Calculations on KCu10Se2 (P4/mmm) with DFT-PBEsol yield a resistivity of a square wire of width 8 nm at room temperature of 28.7 μΩ-cm. With DFT (LDA), we obtain for SnSSe (P21/m) (remark: doubtful: it includes the strain energy of another functional's geometry) a formation energy from the elements of -0.4 eV atom⁻¹. Calculations on ScBeC (P-6m2) with phonons alone in r2SCAN, at 300 K yield an electron mean free path λ at room temperature (r2SCAN) of 8.0 nm. Calculations on CsTlI2 (P4/mmm) with r2SCAN+rVV10 yield a formation energy from the elements of -1.2 eV atom⁻¹. With DFT (r2SCAN), we obtain for Li2Fe(SO4)2 (C2) a formation energy from the elements of -1.7 eV atom⁻¹. With DFT (r2SCAN), we obtain for In4GeO4 (I-4) a magnetic moment per atom of 0.0 μB per atom. With PBEsol+DMFT at 600 K, we obtain for Lu2Mn2O5 (Cmcm) (double counting: following, kelvin: 600) a magnetic-ion PDOS normalized to the total DOS at the poorer DMFT gap edge (0 when the gap is absent or determined by a wide band) of 6 % and an average long-lived magnetic moment of the Mn atoms from DMFT of 4.8 μ_B. With DFT (r2SCAN), we obtain for KNaPbBr4 (Imma) a calculated E_gap of 3.5 eV. With hybrid DFT (HSE06), we obtain for NaYCu2O4 (P4/mmm) a calculated E_gap of 2.5 eV. Calculations on La2Co3O2Se4 (P-4m2) (transition: Néel) with r2SCAN fit to orders, mean field yield a mean-field Néel temperature T_N from energy mapping of 414 K. Calculations on a (110)-oriented FeCoNiAl surface (P4mm) (d_slab = 6.1 Å) with DFT-PBEsol yield a calculated E_gap of 0.0 eV. Calculations on YbNiAl4 (Cmcm) with DFT (r2SCAN) yield a calculated E_gap of 0.0 eV. Calculations on Rb2TaBr6 (I4/mmm) with r2SCAN+rVV10 yield a current spin polarization along the optimal direction of 0.0 %, a maximum altermagnetic spin splitting of 0.00 eV and an avg. altermagnetic splitting ΔE_avg of 0.000 eV. Calculations on 2H-LiNbS2 (P6_3/mmc) with hybrid DFT (HSE06) yield a calculated E_gap of 1.2 eV. With DFT-PBE, we obtain for TiPtCoAl (P4mm) a DOS within ~0.2 eV of E_F of 0.887 states/eV per atom and a ⟨v_F⟩ of 2.768 10⁵ m/s. With r2SCAN+rVV10, from the optical spectrum, we obtain for LiHfSe2 (P-3m1) a plasma frequency of the conduction electrons of 4.33 eV. With PBE+D3, we obtain for PbFCl-type CaFCl (remark: doubtful) a m_h* (harmonic average over directions) of 1.486 m₀. Calculations on Li3BaCuSe3 (Pmm2) with DFT (r2SCAN) yield an electronic part of the relative permittivity at the r²SCAN level of 5.83. Calculations on SbSF (Pnma) with rev-vdW-DF2 yield a volumetric mass density of 4.35 g/cm³. With DFT (r2SCAN), we obtain for LiScAs (Pnma) (non-spin-polarized) an average volume per atom of 17 Å^3/atom. Calculations on Ga substituting for Sn in ZrSnS4 (P3m1) (1 in 4) with DFT (LDA) yield a calculated largest energy gap near the Fermi level of 0.598 eV and a calculated gap between the highest occupied and lowest unoccupied levels of 0.000 eV. With rev-vdW-DF2, we obtain for a nanosheet of NbSTe (R3m) (layer count 2) a cleavage energy E_cl of 0.4 J/m2. Experiment gives PbF2 (cubic, Fm-3m) at ambient pressure a bulk modulus of 63 GPa (296 K, adiabatic). Calculations on beta-lead fluoride (10 GPa) with PET-OMAD-S (machine-learned potential) yield a bulk modulus B_0 of 120 GPa. With DFT-PBEsol, we obtain for layered LiRhO2 (R-3m) (-3% biaxial strain in the (0001) plane) an average volume per atom of 9 Å^3/atom.